DFT results

Calculations on Ag1 F4 Y1 (space group No. 123) with PBEsol yield a conventional cell volume (6 atoms) of 83.79 Å³ and a volume per atom of 13.96 Å³.